Q: What does r2SCAN meta-GGA give for MoO3 (space group Pc) (remark: signs depend on the cell's orientation)?
A: The piezoelectric constant e31 is 1.94 C/m², the piezoelectric constant e32 is 0.72 C/m², the piezoelectric constant e33 is -4.26 C/m² and the piezoelectric constant e35 is -0.29 C/m².

Q: What does r²SCAN+U and HSE06 give for K2V3O8 fresnoite (remark: signs depend on the cell's orientation)?
A: The piezoelectric constant e15 is 0.63 C/m², the piezoelectric constant e31 is 0.13 C/m² and the piezoelectric constant e33 is 0.37 C/m².

Q: What does r2SCAN meta-GGA give for LaTiTaO6 (space group Pna21) (remark: signs depend on the cell's orientation)?
A: The piezoelectric constant e15 is 0.19 C/m², the piezoelectric constant e24 is -0.06 C/m², the piezoelectric constant e31 is 0.18 C/m², the piezoelectric constant e32 is 0.06 C/m² and the piezoelectric constant e33 is 3.42 C/m².

Task: estimate the r2SCAN meta-GGA result for Cu2Al2TeSe3 (space group C2) (remark: signs depend on the cell's orientation).
Answer: piezoelectric constant e34 -0.03 C/m² and piezoelectric constant e36 -0.01 C/m²

Task: estimate the r2SCAN meta-GGA result for Li4Al3Ge3O12Cl sodalite (remark: signs depend on the cell's orientation).
Answer: piezoelectric constant e14 0.21 C/m²

Q: What does r2SCAN meta-GGA give for BaB4S7 (space group Pmn21) (remark: signs depend on the cell's orientation)?
A: The piezoelectric constant e15 is 0.01 C/m², the piezoelectric constant e24 is 0.05 C/m², the piezoelectric constant e31 is -0.12 C/m², the piezoelectric constant e32 is -0.16 C/m² and the piezoelectric constant e33 is 0.31 C/m².

Task: estimate the r2SCAN meta-GGA result for YInO3 (space group P63cm) (remark: signs depend on the cell's orientation).
Answer: piezoelectric constant e15 0.00 C/m², piezoelectric constant e31 -0.05 C/m² and piezoelectric constant e33 -0.04 C/m²

Task: estimate the r2SCAN meta-GGA result for CaGeSeO6 (space group P312) (remark: signs depend on the cell's orientation).
Answer: piezoelectric constant e14 -0.06 C/m² and piezoelectric constant e22 0.15 C/m²

Task: estimate the r2SCAN meta-GGA result for indium tellurate (space group P321) (remark: signs depend on the cell's orientation).
Answer: piezoelectric constant e11 0.16 C/m² and piezoelectric constant e14 -0.12 C/m²

Task: estimate the r²SCAN+rVV10 and r²SCAN result for In2Se5 (space group Cc) (remark: signs depend on the cell's orientation).
Answer: piezoelectric constant e31 -0.12 C/m², piezoelectric constant e32 -0.10 C/m², piezoelectric constant e33 0.23 C/m² and piezoelectric constant e35 -0.51 C/m²

Q: What does r2SCAN meta-GGA give for holmium pyrogermanate (space group P41212) (remark: signs depend on the cell's orientation)?
A: The piezoelectric constant e14 is -0.09 C/m².

Task: estimate the r2SCAN meta-GGA result for CuAu2PS4 (space group P1) (remark: signs depend on the cell's orientation).
Answer: piezoelectric constant e11 -0.05 C/m², piezoelectric constant e12 -0.09 C/m², piezoelectric constant e13 -0.20 C/m², piezoelectric constant e14 -0.16 C/m², piezoelectric constant e15 -0.10 C/m² and piezoelectric constant e16 0.20 C/m²

Q: What does PBEsol+U give for FeRhNbO6 (space group P42nm) (remark: signs depend on the cell's orientation)?
A: The piezoelectric constant e15 is 1.03 C/m², the piezoelectric constant e31 is 0.91 C/m² and the piezoelectric constant e33 is 0.55 C/m².